Simulation summary

[Boltzmann equation in PET-OMat, on a structure that the potential relaxed and DFT didn't] Mo3Se3Br (space group R-3), temperature: 300 (remark: without scattering by electrons or spins; metallic, and in good metals electrons carry most of the heat; the lattice part leaves out scattering by electrons, so may be too high): lattice contribution to the thermal conductivity along b at 300 K (Boltzmann transport, ML interatomic potential) = 3.60 W/mK, c-axis κ_lat at 300 K from Boltzmann transport with a machine-learned force field = 4.00 W/mK